r2SCAN gives tetragonal YPd6Zn (P4/mmm) an energy above hull of 38 meV/atom, a cohesive energy of 4.36 eV/atom, a states at Fermi level of 0.90 per eV per atom, an unenhanced Sommerfeld coefficient of 17.04 mJ/(mol K²) and a density of 10.35 g/cm³.

r2SCAN gives cubic Zr6ZnBi (Pm-3) an energy above hull of 92 meV/atom, a cohesive energy of 4.92 eV/atom, a states at Fermi level of 0.94 per eV per atom, an unenhanced Sommerfeld coefficient of 17.68 mJ/(mol K²), a density of 7.76 g/cm³ and a formation energy with spin-orbit coupling of -0.166 eV/atom.

r2SCAN predicts that tetragonal Mg3Ag2Au (P4/mmm) has an energy above hull of 9 meV/atom, a cohesive energy of 2.73 eV/atom, a states at Fermi level of 0.27 per eV per atom, an unenhanced Sommerfeld coefficient of 3.84 mJ/(mol K²), a density of 7.53 g/cm³ and a formation energy with spin-orbit coupling of -0.354 eV/atom.

r2SCAN gives monoclinic SrAu9Al3 (C2/m) an energy above hull of 7 meV/atom, a cohesive energy of 3.76 eV/atom, a states at Fermi level of 0.30 per eV per atom, an unenhanced Sommerfeld coefficient of 9.1 mJ/(mol K²), a density of 13.54 g/cm³ and a formation energy with spin-orbit coupling of -0.435 eV/atom.

r2SCAN predicts that monoclinic Y4IrInGe4 (C2/m) has an energy above hull of 0.0 meV/atom, a cohesive energy of 5.08 eV/atom, a states at Fermi level of 0.27 per eV per atom, an unenhanced Sommerfeld coefficient of 6.4 mJ/(mol K²), a density of 7.37 g/cm³ and a formation energy with spin-orbit coupling of -0.924 eV/atom.

r2SCAN gives monoclinic YbZnF4 (P21/c) an energy above hull of 112 meV/atom, a cohesive energy of 4.45 eV/atom, a states at Fermi level of 0.93 per eV per atom, an unenhanced Sommerfeld coefficient of 13.14 mJ/(mol K²), a density of 6.92 g/cm³ and a formation energy with spin-orbit coupling of -3.292 eV/atom.

r2SCAN predicts that orthorhombic Ag2BiAsSe4 (Imma) has an energy above hull of 60 meV/atom, a cohesive energy of 2.80 eV/atom, a states at Fermi level of 0.02 per eV per atom, an unenhanced Sommerfeld coefficient of 0.40 mJ/(mol K²), a density of 7.28 g/cm³ and a formation energy with spin-orbit coupling of -0.146 eV/atom.

r2SCAN gives hexagonal W2Fe3Co (P63/mmc) an energy above hull of 197 meV/atom, a cohesive energy of 5.67 eV/atom, a states at Fermi level of 0.76 per eV per atom, an unenhanced Sommerfeld coefficient of 10.74 mJ/(mol K²), a density of 12.95 g/cm³ and a formation energy with spin-orbit coupling of 0.117 eV/atom.

r2SCAN+rVV10 predicts that rhombohedral Sr2NiCu (R3m) has an energy above hull of 23 meV/atom, a cohesive energy of 3.24 eV/atom, a states at Fermi level of 0.78 per eV per atom, an unenhanced Sommerfeld coefficient of 7.32 mJ/(mol K²) and a density of 4.20 g/cm³.

r2SCAN gives cubic TiCoRuSi (F-43m) an energy above hull of 90 meV/atom, a cohesive energy of 5.83 eV/atom, a states at Fermi level of 0.32 per eV per atom, an unenhanced Sommerfeld coefficient of 3.04 mJ/(mol K²) and a density of 7.78 g/cm³.

r2SCAN gives orthorhombic CaPtAg (Cmcm) an energy above hull of 64 meV/atom, a cohesive energy of 4.16 eV/atom, a states at Fermi level of 0.30 per eV per atom, an unenhanced Sommerfeld coefficient of 2.10 mJ/(mol K²), a density of 9.15 g/cm³ and a formation energy with spin-orbit coupling of -0.581 eV/atom.

r2SCAN gives TbTiGe (I4/mmm) an energy above hull of 0.0 meV/atom, a states at Fermi level of 0.45 per eV per atom, an unenhanced Sommerfeld coefficient of 3.18 mJ/(mol K²), a density of 7.28 g/cm³ and a net moment without 4f moments of 1.89 μB per formula unit.